{"compound": "monoclinic potassium zinc manganese chloride (KZnMnCl5)", "space_group": "C2/c, No. 15", "method": "HSE06", "maximum magnitude of the atomic-sphere moment μ(Mn) [μB]": 4.43}
{"compound": "NiAmAtO6", "space_group": "P312", "method": "HSE06", "maximum magnitude of the atomic-sphere moment μ(Am) [μB]": 4.40, "maximum magnitude of the atomic-sphere moment μ(Ni) [μB]": 1.64, "maximum magnitude of the atomic-sphere moment μ(O) [μB]": 0.11}
{"compound": "monoclinic cerium manganese oxide (Ce4Mn4O11)", "space_group": "Pm, No. 6", "method": "HSE06", "maximum magnitude of the atomic-sphere moment μ(Mn) [μB]": 4.05, "maximum magnitude of the atomic-sphere moment μ(Ce) [μB]": 0.94}
{"compound": "monoclinic Fe2PoCl8", "space_group": "C2/m, No. 12", "method": "HSE06", "maximum magnitude of the atomic-sphere moment μ(Fe) [μB]": 3.43}
{"compound": "monoclinic tin molybdenum fluoride (Sn3MoF9)", "space_group": "Cc, No. 9", "method": "HSE06", "maximum magnitude of the atomic-sphere moment μ(Mo) [μB]": 1.76}
{"compound": "CsBa2Cr2F11", "space_group": "I4/mmm", "method": "HSE06", "maximum magnitude of the atomic-sphere moment μ(Cr) [μB]": 2.41}
{"compound": "trigonal MnIrAsO6", "space_group": "P-31c, No. 163", "method": "HSE06", "maximum magnitude of the atomic-sphere moment μ(Mn) [μB]": 4.18, "maximum magnitude of the atomic-sphere moment μ(Ir) [μB]": 0.79}
{"compound": "monoclinic Rb5N2I4", "space_group": "P2/m, No. 10", "method": "HSE06", "maximum magnitude of the atomic-sphere moment μ(N) [μB]": 0.15}
{"compound": "rhombohedral AgV(SO4)2", "space_group": "R-3, No. 148", "method": "HSE06", "maximum magnitude of the atomic-sphere moment μ(V) [μB]": 1.58}
{"compound": "orthorhombic HoNiO3", "method": "HSE06", "remark": "4f moments left out", "maximum magnitude of the atomic-sphere moment μ(Ni) [μB]": 1.09, "experiment": "HoNiO3 (perovskite, P21/c): ordered moment = 1.4 μB (for Ni, Ni(1) site, magnetic structure refinement)"}
{"compound": "monoclinic cesium iron indium chloride (CsFeInCl6)", "space_group": "C2, No. 5", "method": "HSE06", "maximum magnitude of the atomic-sphere moment μ(Fe) [μB]": 3.62}
{"compound": "cubic lanthanum palladium fluoride (LaPdF6)", "space_group": "Fm-3m, No. 225", "method": "HSE06", "maximum magnitude of the atomic-sphere moment μ(Pd) [μB]": 0.63}
{"compound": "hexagonal Nb2TeSe3", "space_group": "P-6m2, No. 187", "method": "HSE06", "maximum magnitude of the atomic-sphere moment μ(Nb) [μB]": 0.62}
{"compound": "triclinic cesium rubidium iron bromide (CsRbFeBr4)", "space_group": "P-1, No. 2", "method": "HSE06", "maximum magnitude of the atomic-sphere moment μ(Fe) [μB]": 3.52}
{"compound": "monoclinic manganese gold fluoride (MnAuF6)", "space_group": "C2/c, No. 15", "method": "HSE06", "maximum magnitude of the atomic-sphere moment μ(Mn) [μB]": 2.56, "maximum magnitude of the atomic-sphere moment μ(Au) [μB]": 0.60}
{"compound": "tetragonal Ba2MnO3F", "space_group": "P4/nmm, No. 129", "method": "HSE06", "maximum magnitude of the atomic-sphere moment μ(Mn) [μB]": 3.33, "maximum magnitude of the atomic-sphere moment μ(O) [μB]": 0.14}
{"compound": "garnet-type Co3Al2Si3O12", "method": "HSE06", "maximum magnitude of the atomic-sphere moment μ(Co) [μB]": 2.70}
{"compound": "β-FeMoO4", "method": "HSE06", "maximum magnitude of the atomic-sphere moment μ(Fe) [μB]": 3.47}
{"compound": "rhombohedral chromium oxide (Cr2O3)", "space_group": "R-3, No. 148", "method": "HSE06", "maximum magnitude of the atomic-sphere moment μ(Cr) [μB]": 2.46, "experiment": "Cr2O3 (R-3c): ordered moment = 2.8 μB (for Cr, 4.2 K)"}
{"compound": "cubic lead chromium oxide (PbCrO3)", "space_group": "Pm-3m, No. 221", "method": "HSE06", "maximum magnitude of the atomic-sphere moment μ(Cr) [μB]": 2.06, "maximum magnitude of the atomic-sphere moment μ(O) [μB]": 0.13, "experiment": "ordered moment = 1.9 μB (for Cr, 4.2 K)"}
{"compound": "monoclinic silver vanadium oxide (Ag2V2O7)", "space_group": "C2/m, No. 12", "method": "HSE06", "maximum magnitude of the atomic-sphere moment μ(Ag) [μB]": 0.48}
{"compound": "monoclinic lithium nickel oxide (Li7Ni5O12)", "space_group": "C2, No. 5", "method": "HSE06", "maximum magnitude of the atomic-sphere moment μ(Ni) [μB]": 1.69, "maximum magnitude of the atomic-sphere moment μ(O) [μB]": 0.11}
{"compound": "Na2Ni(AsO4)(CO3)", "space_group": "P21/m", "method": "HSE06", "maximum magnitude of the atomic-sphere moment μ(Ni) [μB]": 1.14, "maximum magnitude of the atomic-sphere moment μ(O) [μB]": 0.12}
{"compound": "tetragonal K2VCl4F", "space_group": "P4/mmm, No. 123", "method": "HSE06", "maximum magnitude of the atomic-sphere moment μ(V) [μB]": 1.54}